Task: estimate the DFT (r2SCAN) result for Cs4Mg2MoP4 in No. 111.
Answer: magnetic moment 0.00 μB per formula unit

Task: estimate the hybrid DFT (HSE06) result for In8Ga23IrO48 in No. 1.
Answer: magnetic moment 0.00 μB per formula unit

Task: estimate the DFT (r2SCAN) result for Sr3Mg4ON4 in P2/m.
Answer: total spin moment 0.00 μB per formula unit

Q: What does r2SCAN+rVV10 give for C12H20N12Na2NiO18 in No. 2?
A: The total magnetic moment is 0.00 μB per formula unit.

Q: What does r2SCANh give for Cu14Hg3Si7Se24 in No. 1?
A: The total spin moment is 0.00 μB/formula unit.

Q: What does r2SCAN+rVV10 give for RbIn3Br4 in Pmmn?
A: The magnetic moment is 0.00 μB per formula unit.

Q: What does r2SCAN+U give for Ni5Te2O12 in No. 5?
A: The total spin moment per formula unit is 0.00 μB.

Q: What does r2SCAN+rVV10 give for BaSr2Ti2GeO9 in No. 123?
A: The net magnetic moment per f.u. is 0.00 μ_B.

Task: estimate the DFT (r2SCAN) result for Mg5VO6 in C2/m (remark: other calculations of this phase find no net moment).
Answer: magnetic moment per formula unit 3.0 μB

Task: estimate the r2SCAN+rVV10 result for NaPuH2Br8 in No. 2.
Answer: magnetic moment per formula unit 0.00 μB

Task: estimate the DFT (r2SCAN) result for ZrW7 in Im-3m.
Answer: magnetic moment 0.00 μB per formula unit

Q: What does DFT (r2SCAN) give for BaHfAs2 in R-3m?
A: The net magnetic moment is 0.00 μB per formula unit.